First-principles data

r2SCAN gives Lu4C3 in I-43d (temperature: 600) a phonon thermal conductivity κph in the direction where it is highest, from the Boltzmann equation with r2SCAN at 600 K of 2.48 W m⁻¹ K⁻¹, an average lattice thermal conductivity κL at 600 K without isotope scattering (Boltzmann transport equation, r2SCAN) of 2.48 W m⁻¹ K⁻¹, a 4-phonon to total scattering rate ratio for heat-carrying modes (phonon BTE, r2SCAN, 600 K) of 32 %, a mean free path above which phonons carry half of the heat at 600 K (Boltzmann transport, r²SCAN) of 3.9 nm, an aa component of the lattice thermal conductivity tensor at 600 K (BTE with r2SCAN force constants) of 2.48 W m⁻¹ K⁻¹ and a κ_lat,b (600 K, BTE, r2SCAN) of 2.48 W m⁻¹ K⁻¹.